Calculated properties

Within r²SCAN with HSE06 band edges, an O dopant on an As site (O_As) in luzonite Ga₃AlAs₄ in P4̄3m (Δμ at the growth limit of lowest defect ΔHf) (remark: further charges may be stable) is found to have a formation energy (charge +1, Fermi level at VBM) of 2.71 eV, a formation energy (charge 0, Fermi level at VBM) of 3.81 eV and a formation energy (charge -1, Fermi level at VBM) of 4.88 eV.
A C dopant on a P site (C_P) in Sr₂ZnSbP in P2₁/m (Δμ at the growth limit of lowest defect ΔHf) was studied in r²SCAN+rVV10 with HSE06 band edges, where its formation energy (charge +2, Fermi level at VBM) equals 3.56 eV, its formation energy (charge 0, Fermi level at VBM) equals 2.58 eV and its formation energy (charge -1, Fermi level at VBM) equals 2.97 eV.
Within r²SCAN with HSE06 band edges, an Al dopant on a Ti site (Al_Ti) in Cu₂TiSe₃ in C2/m (Δμ at the growth limit of lowest defect ΔHf) is found to have a formation energy (charge 0, Fermi level at VBM) of 1.26 eV and a formation energy (charge -1, Fermi level at VBM) of 1.37 eV.
Co on Sc's site in Sc2Se3 in Fddd (site 16g at 0.12 0.12 0.04, in the growth that favours it most) was studied in r²SCAN with HSE06 band edges, where its formation energy (charge 0, Fermi level at VBM) equals 1.01 eV, its formation energy (charge -1, Fermi level at VBM) equals 1.62 eV and its formation energy (charge -2, Fermi level at VBM) equals 2.78 eV.
A Cl vacancy (V_Cl) in BaPtCl₆ in C2/c (8f site at (0.02, 0.19, 0.95), in equilibrium with the host's decomposition products) was studied in r²SCAN+rVV10 with HSE06 band edges, where its formation energy (charge +1, Fermi level at VBM) equals -0.10 eV, its formation energy (charge 0, Fermi level at VBM) equals 1.00 eV and its formation energy (charge -1, Fermi level at VBM) equals 3.61 eV.
Within r²SCAN+rVV10 with HSE06 band edges, Tm on In's site in In3AsSe6 in P-1 (site 2i at 0.35 0.64 0.64, in the growth that favours it most) is found to have a formation energy (charge +2, Fermi level at VBM) of 0.98 eV, a formation energy (charge 0, Fermi level at VBM) of 0.31 eV, a formation energy (charge -1, Fermi level at VBM) of 2.12 eV and a formation energy (charge -2, Fermi level at VBM) of 3.73 eV.
Within r²SCAN with HSE06 band edges, an O dopant on a F site (O_F) in BaAuSF in Cmme (Δμ at the growth limit of lowest defect ΔHf) is found to have a formation energy (charge 0, Fermi level at VBM) of 1.54 eV and a formation energy (charge -1, Fermi level at VBM) of 1.59 eV.
Pr on La's site in La3MgAlS7 in P63 (in the growth that favours it most) was studied in r²SCAN with HSE06 band edges, where its formation energy (charge +2, Fermi level at VBM) equals 0.12 eV and its formation energy (charge 0, Fermi level at VBM) equals 0.00 eV.
Within r²SCAN with HSE06 band edges, a Sb dopant on a Sn site (Sb_Sn) in Cu₂ZnSnS₄ in Pmn2₁ (Δμ at the growth limit of lowest defect ΔHf) is found to have a formation energy (charge +1, Fermi level at VBM) of 0.41 eV, a formation energy (charge 0, Fermi level at VBM) of 0.94 eV and a formation energy (charge -1, Fermi level at VBM) of 1.62 eV.
A S vacancy (V_S) in Cu₂MgSiSe₂S₂ in Fmm2 (Δμ at the growth limit of lowest defect ΔHf) was studied in r²SCAN with HSE06 band edges, where its formation energy (charge +2, Fermi level at VBM) equals 1.05 eV, its formation energy (charge +1, Fermi level at VBM) equals 2.02 eV, its formation energy (charge 0, Fermi level at VBM) equals 2.29 eV, its formation energy (charge -1, Fermi level at VBM) equals 4.10 eV and its formation energy (charge -2, Fermi level at VBM) equals 6.19 eV.
Within r²SCAN with HSE06 band edges, a Br dopant on a S site (Br_S) in KTaS₅ in P2₁/c (Wyckoff 4e, fractional coordinates (0.45, 0.08, 0.05), defect formation energy minimized over allowed chemical potentials) is found to have a formation energy (charge +1, Fermi level at VBM) of 0.09 eV, a formation energy (charge 0, Fermi level at VBM) of 1.38 eV and a formation energy (charge -1, Fermi level at VBM) of 2.90 eV.
Mg on In's site in InN in F-43m (in equilibrium with the phases into which the crystal would decompose) was studied in r²SCAN with HSE06 band edges, where its formation energy (charge 0, Fermi level at VBM) equals 1.74 eV and its formation energy (charge -1, Fermi level at VBM) equals 1.89 eV.
Sb on Sn's site in Cu2HgSnTe4 in I-42m (in the growth that favours it most) was studied in r²SCAN+rVV10 with HSE06 band edges, where its formation energy (charge +1, Fermi level at VBM) equals 0.45 eV, its formation energy (charge 0, Fermi level at VBM) equals 0.75 eV and its formation energy (charge -1, Fermi level at VBM) equals 1.38 eV.
A Cl dopant on an O site (Cl_O) in Ti₃GeO₈ in C222 (8l site at (0.25, 0.46, 0.75), under the defect's most favorable growth conditions) was studied in r²SCAN with HSE06 band edges (remark: further charges may be stable), where its formation energy (charge 0, Fermi level at VBM) equals 2.83 eV.
Antisite Ti on the Pb sublattice (Ti_Pb) in PbTiO₃ in C2/c (Δμ at the growth limit of lowest defect ΔHf) was studied in r²SCAN with HSE06 band edges, where its formation energy (charge +2, Fermi level at VBM) equals -2.56 eV, its formation energy (charge +1, Fermi level at VBM) equals 0.43 eV, its formation energy (charge 0, Fermi level at VBM) equals 3.68 eV, its formation energy (charge -1, Fermi level at VBM) equals 7.13 eV and its formation energy (charge -2, Fermi level at VBM) equals 11.65 eV.
A Zn vacancy (V_Zn) in ZnAs₂ in P4₃2₁2 (Δμ at the growth limit of lowest defect ΔHf) was studied in r²SCAN with HSE06 band edges (remark: further charges may be stable), where its formation energy (charge 0, Fermi level at VBM) equals 2.46 eV, its formation energy (charge -1, Fermi level at VBM) equals 2.68 eV and its formation energy (charge -2, Fermi level at VBM) equals 3.17 eV.
Within r²SCAN with HSE06 band edges, an Al vacancy (V_Al) in AgCd₂AlO₄ in I4̄2m (Δμ from equilibrium with the host's decomposition products) is found to have a formation energy (charge 0, Fermi level at VBM) of 4.78 eV.
Within r²SCAN+rVV10 with HSE06 band edges, a Dy atom occupying an In lattice site in MgInAlTe4 in #82 (optimal growth conditions for forming the defect) is found to have a formation energy (charge 0, Fermi level at VBM) of 1.28 eV.
Within r²SCAN with HSE06 band edges, a N interstitial (Nᵢ) in Hf₃N₄ in C2/m (Δμ at the growth limit of lowest defect ΔHf) (remark: further charges may be stable) is found to have a formation energy (charge -3, Fermi level at VBM) of 9.77 eV.
Interstitial Ga in Ga4AlSb5 in R3m (in the growth that favours it most) was studied in r²SCAN+rVV10 with HSE06 band edges (remark: further charges may be stable), where its formation energy (charge +1, Fermi level at VBM) equals 1.42 eV and its formation energy (charge 0, Fermi level at VBM) equals 2.38 eV.
A Fe dopant on a Sn site (Fe_Sn) in Be₂SnGeAs₄ in I4̄ (Δμ at the growth limit of lowest defect ΔHf) was studied in r²SCAN with HSE06 band edges (remark: further charges may be stable), where its formation energy (charge -1, Fermi level at VBM) equals 1.53 eV, its formation energy (charge -2, Fermi level at VBM) equals 2.55 eV and its formation energy (charge -3, Fermi level at VBM) equals 4.39 eV.
A N dopant on a S site (N_S) in AcSF in P4/nmm (Δμ at the growth limit of lowest defect ΔHf) was studied in r²SCAN with HSE06 band edges (remark: further charges may be stable), where its formation energy (charge 0, Fermi level at VBM) equals 2.18 eV and its formation energy (charge -1, Fermi level at VBM) equals 3.78 eV.
Within r²SCAN with HSE06 band edges, a Co dopant on an Y site (Co_Y) in Y₂(CO₃)₃ in I2₁3 (Δμ at the growth limit of lowest defect ΔHf) (remark: further charges may be stable) is found to have a formation energy (charge 0, Fermi level at VBM) of 1.61 eV and a formation energy (charge -1, Fermi level at VBM) of 4.33 eV.
Within r²SCAN with HSE06 band edges, interstitial H in CaGa2P2 in P63/mmc (in the growth that favours it most) is found to have a formation energy (charge +1, Fermi level at VBM) of 1.90 eV, a formation energy (charge 0, Fermi level at VBM) of 1.79 eV and a formation energy (charge -1, Fermi level at VBM) of 1.80 eV.
An O vacancy (V_O) in WSb₂O₆ in P1̄ (2i, frac. coords. 0.31 0.12 0.44, growth conditions minimizing the defect's E_form) was studied in r²SCAN with HSE06 band edges (remark: further charges may be stable), where its formation energy (charge +2, Fermi level at VBM) equals -2.58 eV, its formation energy (charge +1, Fermi level at VBM) equals -0.49 eV and its formation energy (charge 0, Fermi level at VBM) equals 1.38 eV.
Within r²SCAN+rVV10 with HSE06 band edges, a N dopant on a Se site (N_Se) in Zn₃Te₂Se in Cc (Δμ at the growth limit of lowest defect ΔHf) is found to have a formation energy (charge 0, Fermi level at VBM) of 2.41 eV and a formation energy (charge -1, Fermi level at VBM) of 2.47 eV.
A Sb dopant on a Te site (Sb_Te) in TeSe₂ in R3̄m (Δμ at the growth limit of lowest defect ΔHf) was studied in r²SCAN+rVV10 with HSE06 band edges (remark: further charges may be stable), where its formation energy (charge +1, Fermi level at VBM) equals 0.01 eV, its formation energy (charge 0, Fermi level at VBM) equals 0.26 eV and its formation energy (charge -1, Fermi level at VBM) equals 0.51 eV.
Within r²SCAN with HSE06 band edges, interstitial Te in Zn3TeS2 in Cc (in the growth that favours it most) is found to have a formation energy (charge +2, Fermi level at VBM) of 2.35 eV, a formation energy (charge +1, Fermi level at VBM) of 2.66 eV and a formation energy (charge 0, Fermi level at VBM) of 3.22 eV.
Within r²SCAN+rVV10 with HSE06 band edges, Re on Mo's site in 2H-MoSe2 in P63/mmc (in the growth that favours it most) is found to have a formation energy (charge +1, Fermi level at VBM) of -0.07 eV, a formation energy (charge 0, Fermi level at VBM) of 0.97 eV and a formation energy (charge -1, Fermi level at VBM) of 2.31 eV.
Within r²SCAN with HSE06 band edges, a Mo interstitial (Moᵢ) in Pr₂MoB₂O₉ in P1̄ (Δμ at the growth limit of lowest defect ΔHf) (remark: further charges may be stable) is found to have a formation energy (charge 0, Fermi level at VBM) of 3.99 eV, a formation energy (charge -1, Fermi level at VBM) of 8.05 eV and a formation energy (charge -2, Fermi level at VBM) of 12.55 eV.
N on O's site in TiSi2O6 in C2/c (site 8f at 0.12 0.07 0.63, in the growth that favours it most) was studied in r²SCAN with HSE06 band edges (remark: further charges may be stable), where its formation energy (charge +3, Fermi level at VBM) equals -1.89 eV, its formation energy (charge +2, Fermi level at VBM) equals -0.53 eV, its formation energy (charge +1, Fermi level at VBM) equals 1.29 eV, its formation energy (charge 0, Fermi level at VBM) equals 2.48 eV and its formation energy (charge -1, Fermi level at VBM) equals 4.90 eV.
Within r²SCAN with HSE06 band edges, Sc on Be's site in BeCN2 in I-42d (in equilibrium with the phases into which the crystal would decompose) is found to have a formation energy (charge 0, Fermi level at VBM) of 3.10 eV, a formation energy (charge -1, Fermi level at VBM) of 6.61 eV, a formation energy (charge -2, Fermi level at VBM) of 11.86 eV and a formation energy (charge -3, Fermi level at VBM) of 17.39 eV.